Computed values

Formula, Symmetry, Method, Result
Ba2Sc4Os2SnGe, P4/nmm, PBEsol, conventional cell volume 487.6 Å³; number of formula units Z 2; volume per atom 24.38 Å³
Cs2Sn2Cl3Br3, P-4m2, PBE, volume of the conventional unit cell 386.5 Å³; number of formula units Z 1